Simulation summary

With r2SCAN meta-GGA, we obtain for CuP3O9 [Cc] a net magnetic moment of 2.00 μB/formula unit. With r²SCANh, we obtain for orthorhombic CaZrO3 a net magnetic moment of 0.00 μB/formula unit. With r2SCAN meta-GGA, we obtain for ScHfGe2N5 [P-1] a net magnetic moment of 0.00 μB/formula unit. With GGA-PBE, we obtain for Mn2ZnAl [P4/mmm] (remark: other calculations of this phase find no net moment) a net magnetic moment of 5.27 μB/formula unit. With r²SCAN+rVV10, we obtain for MgSe2 [R-3m] a net magnetic moment of 0.00 μB/formula unit. With DFT-LDA, we obtain for Mn3Ga2Al [Cmmm] (remark: other calculations of this phase find no net moment) a net magnetic moment of 7.31 μB/formula unit. Calculations on La3ZnGa2 [P-3m1] with r2SCAN meta-GGA yield a net magnetic moment of 0.00 μB/formula unit. With r2SCAN meta-GGA, we obtain for ScFeSi [Pnma] a net magnetic moment of 0.00 μB/formula unit.